HfAu4 [Pnma]; DFT (r2SCAN); D(E$_{F}$) 0.31 per eV per atom
CuAu$_{2}$InO$_{6}$ [C2/c]; r2SCAN+rVV10; elastic stiffness constant C$_{11}$ 285 GPa; elastic stiffness constant C$_{12}$ 73.2 GPa; elastic stiffness constant C$_{13}$ 77.1 GPa; elastic stiffness constant C$_{22}$ 195 GPa; elastic stiffness constant C$_{23}$ 92.9 GPa; elastic stiffness constant C$_{33}$ 69.8 GPa
ordered Mg$_{0.5}$Cd$_{0.5}$Te [P3m1], V$_\text{Mg}$; hybrid DFT (HSE06); (-1/-2) defect level above the top of the valence band 0.73 eV; (-1/-2) defect level below the bottom of the conduction band 1.50 eV
Cd$_{3}$HgS$_{2}$Te$_{2}$ [P3m1]; DFT (r2SCAN); min. optical phonon freq. at Γ (imag. as negative) 18.82 cm⁻¹
Y4N2Te2Se [C2/m]; DFT (r2SCAN); mean Bader basin volume V$_{Bader}$ of Y 15.7 Å³; mean Bader basin volume V$_{Bader}$ of N 17.1 Å³; mean Bader basin volume V$_{Bader}$ of Te 44.7 Å³; mean Bader basin volume V$_{Bader}$ of Se 32.3 Å³
ZrHfSe$_{2}$Te$_{2}$ [P2/m]; HSE06+D3(BJ) (remark: without LO-TO splitting); highest-frequency Γ mode without LO–TO splitting 243 cm⁻¹
HfZr$_{2}$S$_{2}$Se$_{4}$ [P3m1], -0.75% isotropic strain within the (0001) plane; rev-vdW-DF2; energy relative to the unstrained structure 1.272 meV per atom; ⟨σ$_{∥}$⟩ (tension positive) -1.136 GPa
BaSF [C2/m]; DFT (r2SCAN); strongest infrared line wavenumber 266 cm⁻¹; intensity of the strongest IR band 153 km/mol; infrared intensity sum 675 km/mol; highest infrared-active longitudinal optical mode frequency 337 cm⁻¹
WMnIr2 [I4/mmm]; DFT (r2SCAN); N(E$_{F}$) including spin-orbit coupling 0.61 per eV per atom; atomisation energy per atom including spin-orbit effects 6.23 eV atom⁻¹
amorphous As38Ge13Se49; r2SCAN+rVV10 (remark: a learned potential made the glass); mean Born charge of As 0.86 e; mean Born charge of Ge 2.34 e; mean Born charge of Se -1.29 e
ordered Rb$_{0.4}$Na$_{0.6}$H [C2/m]; DFT (r2SCAN); first-neighbor distance r(Na–H) 2.28 Å; first-neighbor distance r(Rb–H) 2.89 Å
Sr$_{2}$MgAu$_{3}$Al$_{4}$ [P$\bar{4}$m2]; DFT (r2SCAN); mean atoms-in-molecules (AIM) charge on Sr 1.38 e; mean atoms-in-molecules (AIM) charge on Mg 1.41 e; mean atoms-in-molecules (AIM) charge on Au -2.62 e; mean atoms-in-molecules (AIM) charge on Al 0.92 e